zinc diselenite (C2/c) was studied in r2SCAN, where its Vzz at the Zn nucleus equals -1.06 ×10²¹ V/m², its EFG asymmetry parameter η at the Zn site equals 0.42, its magnitude of the Zn quadrupole coupling constant equals 3.11 MHz, its highest Zn NQR frequency equals 0.905 MHz, its Vzz at the Se nucleus equals -37.5 ×10²¹ V/m² and its EFG asymmetry parameter η at the Se site equals 0.48.
Within r2SCAN, MgGeAs2 (I-42d) (at 600 K) is found to have an ω at 50% κph accumulation of 44 cm-1 and an ω at 90% κph accumulation of 106 cm-1.